Simulation summary

In2Al5GaTe4S4 [Cm, #8], biaxial ε∥ = +1.2%, (100) plane
functional: HSE06+D3
maximum distance from Ga to its first-shell neighbors: 2.510 Å
out-of-plane strain ε⊥ for the (100) orientation: -0.831 %